{"compound": "hcp Pt", "space_group": "P63/mmc", "method": "PBEsol", "unit cell volume [Å³]": 30.24, "number of atoms in the cell": 2, "volume per atom [Å³]": 15.12}
{"compound": "TiSiO4", "space_group": "Cmmm", "method": "LDA", "unit cell volume (Z = 2) [Å³]": 107.3}
{"compound": "TaGe2", "space_group": "#70", "method": "HSE06", "unit cell volume [Å³]": 387.4, "number of atoms in the cell": 24}
{"compound": "hcp Tc", "method": "PW91", "unit cell volume [Å³]": 29.16, "number of atoms in the cell": 2}